cubic silver oxide by PET-OMat-S (machine-learned potential) -> volume of the unit cell (6 atoms) 111.4 Å³
MgScTa (space group Fmm2) by PET-OMat-S (machine-learned potential) -> volume of the unit cell (12 atoms) 252.3 Å³
Cu2HgIn2S5 (space group Cm) by HSE06 -> volume of the unit cell 447.6 Å³, number of formula units Z 2, volume per atom 22.38 Å³
LiBaP (space group P-62m) by PET-OMat-S (machine-learned potential) -> volume of the unit cell (9 atoms) 235.5 Å³
rubidium germanium chloride (space group P21/m) by PET-OMat-S (machine-learned potential) -> volume of the unit cell 343.0 Å³, number of atoms in the cell 10, volume per atom 34.30 Å³
hexagonal lanthanum oxide by PET-OMAD-S (machine-learned potential) (remark: doubtful: it relaxed to a cell whose proportions differ from the given one's by over 8%) -> volume of the unit cell 79.18 Å³, number of atoms in the cell 5
Ba6GaBi2 (space group P-62m) by PBEsol -> volume of the unit cell 374.4 Å³, number of atoms in the cell 9, volume per atom 41.60 Å³
Zr3W2 (space group I4/mmm) by LDA -> volume of the unit cell 186.1 Å³, number of atoms in the cell 10, volume per atom 18.61 Å³
B2 strontium telluride by HSE06 -> volume of the unit cell 67.28 Å³, number of atoms in the cell 2, volume per atom 33.64 Å³
Zr2AlP (space group Pmn21) by PBE -> volume of the unit cell 144.8 Å³, number of atoms in the cell 8, volume per atom 18.10 Å³
ThCr2Si2-type BaRu2As2 (space group I4/mmm) by PBEsol -> volume of the unit cell 206.9 Å³, number of atoms in the cell 10
Ba2Ru2HgAs2 (space group I4/mmm) by r2SCAN+rVV10 -> volume of the unit cell (Z = 2) 349.9 Å³